Calculations on Ga4In5Sn [Cm] with r2SCAN meta-GGA yield a number of electrons in occupied 5s states per In atom of 1.2, a mean energy of the filled indium 5s states measured from the Fermi level of -4.95 eV, a number of electrons in occupied 5p states per In atom of 1.7, a mean energy of the filled indium 5p states measured from the Fermi level of -3.73 eV, a number of electrons in occupied 4s states per Ga atom of 1.2 and a mean energy of the filled gallium 4s states measured from the Fermi level of -5.68 eV.

With HSE06 hybrid DFT, we obtain for the (100) surface of Tl5Br4I [C2/m] (13.5 Å film) an E_surf of 0.14 J/m2.

Calculations on the cubic CuCl (110)/tetragonal CuGaS2 (110) heterojunction with r2SCAN+rVV10 with dielectric-dependent hybrid r2SCAN band edges (remark: this method missed its lab check) yield a valence band lineup (CuCl measured from CuGaS2) of -0.42 eV and a conduction band lineup (CuCl measured from CuGaS2) of 0.34 eV.

With r2SCAN meta-GGA, we obtain for BaF5Y [C2/c] a K/G of 2.38, a longitudinal sound velocity v_L of 4.89 km s⁻¹, a shear-wave speed c_s of 2.54 km s⁻¹, an average elastic wave velocity v_m of 2.84 km s⁻¹, a Θ_D of 343 K and a minimum lattice thermal conductivity of 0.91 W/(m·K).

With r2SCAN+rVV10, we obtain for Ag3TaSe2S2 [Cmm2] an average electron effective mass of 0.72 m_e.

Calculations on MoTa6W5 [Immm] with r2SCAN meta-GGA yield an imaginary part of the interband dielectric function at 3 eV of 17 and an imaginary part of the interband dielectric function at 5 eV of 21.

With r2SCAN meta-GGA, we obtain for Fr2Se2TeV [C2/m] a paramagnetic Curie temperature θ_p of -281 K.

Calculations on AlAuMo [I4mm] with r2SCAN meta-GGA yield a ρ_0λ within the basal plane of 10.80 10⁻¹⁶ Ω m² and a c-axis resistivity–mean free path product of 29.52 10⁻¹⁶ Ω m².

With r2SCAN meta-GGA, we obtain for Cu2SSe3SnZn [P1] (-0.5% [001] uniaxial strain) an E(ε) − E(0) of 0.137 meV atom⁻¹ and a uniaxial stress (+ tensile, − compressive) of -0.382 GPa.

Calculations on BaCaSi [Pnma] with r2SCAN meta-GGA (remark: without LO-TO splitting) yield a highest-frequency Γ mode without LO–TO splitting of 229 cm^-1.

With r2SCAN meta-GGA, we obtain for AlAsIn2P2 [I-4m2] (+1.6% isotropic strain within the (001) plane) a calculated bandgap energy of 1.33 eV.

Calculations on Ba2MgS3 [Pnma] (temperature: 600 K) with r2SCAN+rVV10 yield a median mean free path (MFP) of heat-conducting phonons of 19 nm, a median phonon group velocity (heat-carrying modes) of 2.3 km s⁻¹ and a median τ of heat-carrying phonons of 7.7 ps.